Calculated properties

| crystal | symmetry | system | theory | result | measured |
|---|---|---|---|---|---|
| Ag3 Sc4 Zn2 | C2/m | - | r2SCAN | energy above the hull (EAH) 92 meV/atom; cohesive energy (E_coh) 3.32 eV/atom; D(EF) 0.61 per eV per atom; bare electronic specific heat coefficient γ 13.05 mJ/(mol K²); crystallographic density Dx 6.18 g/cm^3 | - |
| Sr2Ni3P4 | P-4m2 | - | PBEsol+DMFT | coefficient of the T-linear term in the electronic heat capacity 13.158 mJ/(mol K²) | - |
| D03-ordered Fe₃Co | - | - | r2SCAN, quasi-harmonic to first order, at constant pressure, with the electrons' part, if any | CP (r²SCAN, T = 300 K) 92.4 J/(mol K) | - |
| Sc3Mg2In | P-3m1 | - | r2SCAN | energy above the hull (EAH) 6 meV/atom; cohesive energy (E_coh) 3.24 eV/atom; D(EF) 0.78 per eV per atom; bare electronic specific heat coefficient γ 11.04 mJ/(mol K²); crystallographic density Dx 3.64 g/cm^3 | - |
| crystalline CoGa₃ | - | - | r2SCAN | (V_compound − V_elements)/V_elements -10.4 %; formation enthalpy ΔHf -75.2 kJ/mol; energy above the convex hull of competing phases -39.6 kJ/mol | - |
| Ce1 F4 K1 | Pnma | - | r2SCAN+U | phonon entropy at 50 K 12.6 J/(mol K); phonon entropy at 100 K 46.8 J/(mol K); phonon entropy at 200 K 116.4 J/(mol K); phonon entropy at 298 K 167.4 J/(mol K); phonon entropy at 600 K 266.4 J/(mol K); phonon entropy at 1000 K 342.0 J/(mol K) | - |
| C3 Hf8 N3 S2 | P-3m1 | - | r2SCAN | energy above the hull (EAH) 100 meV/atom; cohesive energy (E_coh) 7.39 eV/atom; D(EF) 0.26 per eV per atom; bare electronic specific heat coefficient γ 9.9 mJ/(mol K²); crystallographic density Dx 12.27 g/cm^3; formation energy per atom including spin-orbit coupling -1.512 eV/atom | - |
| Co1 Ni1 Y1 | Imma | - | r2SCAN, harmonic, at constant volume | harmonic phonon specific heat Cph at 298 K using the r2SCAN functional 71.1 J/(mol K) | - |
| Ag1 Au4 Pd2 Pt1 | P4/mmm | - | r2SCAN | energy above the hull (EAH) 30 meV/atom; cohesive energy (E_coh) 3.88 eV/atom; D(EF) 0.38 per eV per atom; bare electronic specific heat coefficient γ 7.12 mJ/(mol K²); crystallographic density Dx 16.44 g/cm^3; formation energy per atom including spin-orbit coupling -0.077 eV/atom | - |
| alpha-CeIr₂Si₂ | - | - | r2SCAN | energy above the hull (EAH) 0.0 meV/atom; cohesive energy (E_coh) 6.64 eV/atom; D(EF) 0.57 per eV per atom; bare electronic specific heat coefficient γ 6.65 mJ/(mol K²); crystallographic density Dx 11.34 g/cm^3; formation energy per atom including spin-orbit coupling -1.115 eV/atom | CeIr2Si2 (phase not stated): Sommerfeld coefficient 60 mJ/(mol K²) |
| Sc5 Y3 | Pmm2 | - | r2SCAN | energy above the hull (EAH) 43 meV/atom; cohesive energy (E_coh) 4.02 eV/atom; D(EF) 0.93 per eV per atom; bare electronic specific heat coefficient γ 17.60 mJ/(mol K²); crystallographic density Dx 3.63 g/cm^3 | - |
| Fe2 Hf1 Ti3 | P4/mmm | - | r2SCAN | energy above the hull (EAH) 67 meV/atom; cohesive energy (E_coh) 5.05 eV/atom; D(EF) 0.89 per eV per atom; bare electronic specific heat coefficient γ 12.54 mJ/(mol K²); crystallographic density Dx 7.80 g/cm^3; formation energy per atom including spin-orbit coupling -0.092 eV/atom | - |
| Zn3CoFe8O16 | P-4m2 | - | r2SCAN+U | phonon entropy at 50 K 20 J/(mol K); phonon entropy at 100 K 101 J/(mol K); phonon entropy at 200 K 314 J/(mol K); phonon entropy at 298 K 507 J/(mol K); phonon entropy at 600 K 930 J/(mol K); phonon entropy at 1000 K 1271 J/(mol K) | - |
| As1 F1 La1 Rh1 | P4/nmm | - | PBEsol+DMFT | coefficient of the T-linear term in the electronic heat capacity 5.264 mJ/(mol K²) | - |
| As2 K4 Pd1 Pt1 | C2/m | - | r2SCAN+rVV10 | energy above the hull (EAH) 0.0 meV/atom; cohesive energy (E_coh) 3.07 eV/atom; D(EF) 0.29 per eV per atom; bare electronic specific heat coefficient γ 5.44 mJ/(mol K²); crystallographic density Dx 4.69 g/cm^3; formation energy per atom including spin-orbit coupling -0.513 eV/atom | - |
| Fe2Co3Zn | Cmmm | - | r2SCAN | energy above the hull (EAH) 54 meV/atom; cohesive energy (E_coh) 4.28 eV/atom; D(EF) 0.42 per eV per atom; bare electronic specific heat coefficient γ 5.94 mJ/(mol K²); crystallographic density Dx 8.49 g/cm^3 | - |
| Al1 C1 Fe1 Ni2 | P4/mmm | - | PBEsol+DMFT | coefficient of the T-linear term in the electronic heat capacity 19.065 mJ/(mol K²) | - |
| In1 Mg1 Rh2 | P4/mmm | - | r2SCAN | energy above the hull (EAH) 12 meV/atom; cohesive energy (E_coh) 4.34 eV/atom; D(EF) 0.34 per eV per atom; bare electronic specific heat coefficient γ 3.20 mJ/(mol K²); crystallographic density Dx 9.18 g/cm^3 | - |
| Au5 Ca5 Zn2 | C2/m | - | r2SCAN | energy above the hull (EAH) 70 meV/atom; cohesive energy (E_coh) 3.23 eV/atom; D(EF) 0.50 per eV per atom; bare electronic specific heat coefficient γ 14.2 mJ/(mol K²); crystallographic density Dx 7.70 g/cm^3; formation energy per atom including spin-orbit coupling -0.697 eV/atom | - |
| Sb1 Sn1 Ta1 | Fddd | - | r2SCAN | energy above the hull (EAH) 55 meV/atom; cohesive energy (E_coh) 4.67 eV/atom; D(EF) 0.40 per eV per atom; bare electronic specific heat coefficient γ 2.85 mJ/(mol K²); crystallographic density Dx 10.57 g/cm^3; formation energy per atom including spin-orbit coupling -0.077 eV/atom | - |
| F7 Rh1 Zn1 | Imma | - | r2SCAN | phonon entropy at 50 K 29.7 J/(mol K); phonon entropy at 100 K 78.3 J/(mol K); phonon entropy at 200 K 165.6 J/(mol K); phonon entropy at 298 K 233.1 J/(mol K); phonon entropy at 600 K 372.6 J/(mol K); phonon entropy at 1000 K 483.3 J/(mol K) | - |
| Co4 Ni1 Rh1 Ru2 | P4/mmm | - | PBEsol+DMFT | coefficient of the T-linear term in the electronic heat capacity 46.808 mJ/(mol K²) | - |
| Cu1 Ni1 P2 Sr2 | P-6m2 | (11-20) face, 4.0 Å thick film | PBEsol+DMFT | coefficient of the T-linear term in the electronic heat capacity 12.036 mJ/(mol K²) | - |
| As1 La1 O2 Ti1 | Cmcm | - | r2SCAN | phonon entropy at 50 K 8.0 J/(mol K); phonon entropy at 100 K 34.0 J/(mol K); phonon entropy at 200 K 87.0 J/(mol K); phonon entropy at 298 K 127.0 J/(mol K); phonon entropy at 600 K 207.5 J/(mol K); phonon entropy at 1000 K 269.5 J/(mol K) | - |
| B1 Ni1 Ti1 | Cmcm | - | r2SCAN, quasi-harmonic to first order, at constant pressure, with the electrons' part, if any | CP (r²SCAN, T = 300 K) 60.0 J/(mol K) | - |
| β-CoAl | - | - | PBEsol | mean linear expansion coefficient α at 300 K 9.194 ×10⁻⁶ K⁻¹; Grüneisen γ(300 K) 1.677; isobaric heat capacity Cp at T = 300 K 43.92 J/(mol K); entropy at 298.15 K 42.66 J/(mol K) | standard entropy 54.4 J/(mol K) (cubic, 298 K) |
| Ga2 La2 Sr1 Zn2 | R-3m | - | r2SCAN | energy above the hull (EAH) 71 meV/atom; cohesive energy (E_coh) 3.08 eV/atom; D(EF) 0.20 per eV per atom; bare electronic specific heat coefficient γ 3.29 mJ/(mol K²); crystallographic density Dx 6.06 g/cm^3 | - |
| 2H-AgFeO2 | P63/mmc | - | r2SCAN+U | phonon entropy at 50 K 8.8 J/(mol K); phonon entropy at 100 K 27.2 J/(mol K); phonon entropy at 200 K 63.2 J/(mol K); phonon entropy at 298 K 92.8 J/(mol K); phonon entropy at 600 K 154.8 J/(mol K); phonon entropy at 1000 K 204.0 J/(mol K) | - |
| 1T-TiCl₂ | - | - | harmonic phonons (r2SCAN+rVV10, with PBEsol+U's Born charges) | most negative vibrational frequency with the r2SCAN meta-GGA (0 if all frequencies are real) 0 1/cm; maximum phonon wavenumber at the r2SCAN level 349 1/cm; mode-averaged phonon frequency ω_avg from the r2SCAN meta-GGA 197 1/cm; band-edge frequency ratio f_upper/f_lower of the first phononic bandgap calculated with r2SCAN (1 if no gap exists) 1.39; zero-point energy (ZPE) calculated with r2SCAN 36.6 meV/atom; r2SCAN vibrational entropy at 298 K 91.5 J/(mol K) | standard entropy 87 J/(mol K) (298 K) |
| Fe2Bi3 | R-3c | - | r2SCAN | energy above the hull (EAH) 324 meV/atom; cohesive energy (E_coh) 2.91 eV/atom; D(EF) 0.55 per eV per atom; bare electronic specific heat coefficient γ 6.45 mJ/(mol K²); crystallographic density Dx 10.25 g/cm^3; formation energy per atom including spin-orbit coupling 0.362 eV/atom | - |
| Cu3 Ge4 La2 Pt1 | P-4m2 | - | r2SCAN | energy above the hull (EAH) 45 meV/atom; cohesive energy (E_coh) 4.74 eV/atom; D(EF) 0.33 per eV per atom; bare electronic specific heat coefficient γ 7.9 mJ/(mol K²); crystallographic density Dx 8.58 g/cm^3; formation energy per atom including spin-orbit coupling -0.663 eV/atom | - |
| Ba2 Ir1 O12 Rh3 | R3m | - | r2SCAN | energy above the hull (EAH) 94 meV/atom; cohesive energy (E_coh) 4.73 eV/atom; D(EF) 0.43 per eV per atom; bare electronic specific heat coefficient γ 18.2 mJ/(mol K²); crystallographic density Dx 6.43 g/cm^3; formation energy per atom including spin-orbit coupling -1.318 eV/atom | - |